Calculated properties

cubic Au1 Ga1 Hf1 (space group No. 216)
functional: r2SCAN
isochoric heat capacity (50 K): 26.4 J/(mol K)
isochoric heat capacity (100 K): 54.0 J/(mol K)
isochoric heat capacity (200 K): 68.4 J/(mol K)
isochoric heat capacity (298 K): 72.0 J/(mol K)
isochoric heat capacity (600 K): 74.1 J/(mol K)
isochoric heat capacity (1000 K): 74.7 J/(mol K)

orthorhombic Br5 Rb3 Zn1 (space group No. 62)
functional: r2SCAN+rVV10
isochoric heat capacity (50 K): 144.0 J/(mol K)
isochoric heat capacity (100 K): 191.7 J/(mol K)
isochoric heat capacity (200 K): 214.2 J/(mol K)
isochoric heat capacity (298 K): 219.6 J/(mol K)
isochoric heat capacity (600 K): 223.2 J/(mol K)
isochoric heat capacity (1000 K): 224.1 J/(mol K)